DFT results

CuGeO3 in P21/c, no. 14 was studied in HSE06, where its unit cell volume (20 atoms) equals 204.8 Å³.
BaEuZr2O6 in P4/mmm, no. 123 was studied in r2SCAN, where its cell volume (Z = 1) equals 145.3 Å³.
Mo3Rh2Ni in P-6m2, no. 187 was studied in r2SCAN, where its cell volume equals 84.63 Å³ and its number of atoms in the cell equals 6.
IrS2 in Pnma, no. 62 was studied in PET-OMATPES (a learned potential that was trained on r2SCAN), at its own relaxed structure and not DFT's, where its unit cell volume equals 403.9 Å³, its number of formula units Z equals 8 and its volume per atom equals 16.83 Å³.